First-principles data

FeMgO₇P₂ (space group P1̄) | r²SCAN+U | isochoric specific heat at 298 K: 0.699 J/(g K)
HfLaO₆Sb (space group P3̄1c) | DFT (r2SCAN) | isochoric specific heat at 298 K: 0.323 J/(g K)
CaN₄WZn₂ (space group Pmn2₁) | DFT (r2SCAN) | isochoric specific heat at 298 K: 0.370 J/(g K)
BaO₈PdV₂ (space group P3̄) | DFT (r2SCAN) | isochoric specific heat at 298 K: 0.462 J/(g K)
tetragonal AgTe₂Tm | r²SCAN+rVV10 | isochoric specific heat at 298 K: 0.184 J/(g K)
SrZr(BO3)2 (space group R-3) | DFT (r2SCAN) | isochoric specific heat at 298 K: 0.547 J/(g K)
LiScGeO4 (space group Pnma) | DFT (r2SCAN) | isochoric specific heat at 298 K: 0.687 J/(g K)
KOTl (space group C2/m) | r²SCAN+rVV10 | isochoric specific heat at 298 K: 0.268 J/(g K)
MnO₄P (space group C2/c) | r²SCAN+U | isochoric specific heat at 298 K: 0.642 J/(g K)
NiO₂Rb₂ (space group I4/mmm) | r²SCAN+U | isochoric specific heat at 298 K: 0.421 J/(g K)
F₆MoZn (space group R3̄) | r²SCAN+U | isochoric specific heat at 298 K: 0.616 J/(g K)
ClO₄RbSZn (space group P2₁/c) | DFT (r2SCAN) | isochoric specific heat at 298 K: 0.520 J/(g K)
Ba₂BrHO (space group P3m1) | r²SCAN+rVV10 | isochoric specific heat at 298 K: 0.276 J/(g K)
Se₃Y₂ (space group Fddd) | r²SCAN+rVV10 | isochoric specific heat at 298 K: 0.288 J/(g K)
RbVOF3 (space group Pbam) | r²SCAN+U | isochoric specific heat at 298 K: 0.592 J/(g K)
F₂MnO₆S₂ (space group P3̄) | r²SCAN+U+rVV10 | isochoric specific heat at 298 K: 0.714 J/(g K)
BaFe3(PO4)3 (space group Imma) | r²SCAN+U | isochoric specific heat at 298 K: 0.545 J/(g K)
CdMg₂Te₃ (space group Cc) | r²SCAN+rVV10 | isochoric specific heat at 298 K: 0.262 J/(g K)
AlAsSeZn (space group R3m) | DFT (r2SCAN) | isochoric specific heat at 298 K: 0.370 J/(g K)
SrHfTe3 (space group C2/m) | r²SCAN+rVV10 | isochoric specific heat at 298 K: 0.188 J/(g K)
F₆RhZn (space group R3̄) | DFT (r2SCAN) | isochoric specific heat at 298 K: 0.590 J/(g K)
O₂RbYb (space group R3̄m) | DFT (r2SCAN) | isochoric specific heat at 298 K: 0.300 J/(g K)